DFT results

CuAl5Se8 (F-43m, no. 216) by r2SCAN meta-GGA → vibrational entropy at 50 K 36 J/(mol K), vibrational entropy at 100 K 132 J/(mol K), vibrational entropy at 200 K 304 J/(mol K), vibrational entropy at 298 K 427 J/(mol K), vibrational entropy at 600 K 659 J/(mol K), vibrational entropy at 1000 K 836 J/(mol K)
FeGa2Al6, (10-10)-oriented film, about 12 Å thick (on the ordered crystal's own axes) by PBEsol+DMFT → Sommerfeld coefficient 19.674 mJ/(mol K²)
Pt2NiSi4 (R-3m, no. 166), (10-11) facet, 9.7 Å film by PBEsol+DMFT → Sommerfeld coefficient 6.356 mJ/(mol K²)
MnFeSi2 (P21) by r2SCAN, quasi-harmonic to first order, at constant pressure, with the electrons' part, if any → constant-pressure heat capacity C_p at 300 K computed with the r2SCAN functional 89.2 J/(mol K)
MoPt2-type WPt2 by r2SCAN meta-GGA → vibrational entropy at 50 K 10.8 J/(mol K), vibrational entropy at 100 K 39.9 J/(mol K), vibrational entropy at 200 K 83.7 J/(mol K), vibrational entropy at 298 K 111.9 J/(mol K), vibrational entropy at 600 K 163.2 J/(mol K), vibrational entropy at 1000 K 201.3 J/(mol K)
La2ON (R-3m, no. 166) by r2SCAN, harmonic → upper-to-lower edge frequency ratio of the lowest phonon band gap (r2SCAN, 1 if no gap) 1.23, vibrational zero-point energy at the r²SCAN level 38.5 meV atom⁻¹, S_vib(298 K, r2SCAN) 116.4 J/(mol K)
amorphous Ge24As41Te27Se8 (at.%) by r2SCAN+rVV10 (remark: a learned potential made the glass) → S_vib at T = 300 K 4.98 k_B per atom, vibrational zero-point energy 25.6 meV atom⁻¹
LaAg9Zn3 (C2/m, no. 12) by r2SCAN meta-GGA → energy above the hull (EAH) 3 meV atom⁻¹, E_coh per atom 2.77 eV per atom, density of states at the Fermi energy 0.38 per eV per atom, band value of the electronic specific heat coefficient 11.6 mJ/(mol K²), ρ 9.21 g/cc
Na2Zn(SeO4)2·2H2O (P-1) by r2SCAN meta-GGA → vibrational entropy at 50 K 28 J/(mol K), vibrational entropy at 100 K 101 J/(mol K), vibrational entropy at 200 K 238 J/(mol K), vibrational entropy at 298 K 350 J/(mol K), vibrational entropy at 600 K 595 J/(mol K), vibrational entropy at 1000 K 802 J/(mol K)
Ti (R-3m, no. 166) by r2SCAN meta-GGA → energy above the hull (EAH) 49 meV atom⁻¹, E_coh per atom 4.64 eV per atom, density of states at the Fermi energy 1.03 per eV per atom, band value of the electronic specific heat coefficient 2.43 mJ/(mol K²), ρ 4.58 g/cc; vs expt.: Ti (P63/mmc): cohesive energy 4.87 eV per atom (heat of atomization); Ti (hex, P63/mmc): Sommerfeld coefficient 3.5 mJ/(mol K²); Ti (hexagonal, P63/mmc): density 4.54 g/cm³
SrPtIn (Pnma) by r2SCAN meta-GGA → molar heat capacity at constant volume at 50 K 40.2 J/(mol K), molar heat capacity at constant volume at 100 K 62.7 J/(mol K), molar heat capacity at constant volume at 200 K 71.4 J/(mol K), molar heat capacity at constant volume at 298 K 73.2 J/(mol K), molar heat capacity at constant volume at 600 K 74.4 J/(mol K), molar heat capacity at constant volume at 1000 K 74.7 J/(mol K)
Y2NiCu3Ga4 (P-4m2, no. 115) by r2SCAN meta-GGA → energy above the hull (EAH) 25 meV atom⁻¹, E_coh per atom 4.10 eV per atom, density of states at the Fermi energy 0.48 per eV per atom, band value of the electronic specific heat coefficient 11.4 mJ/(mol K²), ρ 7.07 g/cc
PdAuSe4 (P2/m, no. 10) by r2SCAN meta-GGA → energy above the hull (EAH) 3 meV atom⁻¹, E_coh per atom 3.14 eV per atom, density of states at the Fermi energy 0.43 per eV per atom, band value of the electronic specific heat coefficient 6.12 mJ/(mol K²), ρ 7.56 g/cc, E_form (SOC) -0.206 eV per atom
PbTi2O5 (Pmmn, no. 59) by r2SCAN meta-GGA → molar heat capacity at constant volume at 50 K 32.8 J/(mol K), molar heat capacity at constant volume at 100 K 71.2 J/(mol K), molar heat capacity at constant volume at 200 K 124.8 J/(mol K), molar heat capacity at constant volume at 298 K 153.6 J/(mol K), molar heat capacity at constant volume at 600 K 184.8 J/(mol K), molar heat capacity at constant volume at 1000 K 193.6 J/(mol K)
2H-SnS2 (P-3m1, no. 164) by r2SCAN+rVV10 → vibrational entropy at 50 K 9.0 J/(mol K), vibrational entropy at 100 K 26.7 J/(mol K), vibrational entropy at 200 K 61.2 J/(mol K), vibrational entropy at 298 K 87.0 J/(mol K), vibrational entropy at 600 K 136.5 J/(mol K), vibrational entropy at 1000 K 174.0 J/(mol K); vs expt.: standard entropy 87 J/(mol K) (298 K)
amorphous Co56Zr17Fe12B15 (at.%) by r2SCAN meta-GGA (remark: a learned potential made the glass) → S_vib at T = 300 K 3.34 k_B per atom, vibrational zero-point energy 43.4 meV atom⁻¹